First-principles data

Q: What does HSE06 give for monoclinic NaCu2InI6 (sodium copper indium iodide) (C2/m)?
A: The calculated min. direct gap is 0.62 eV.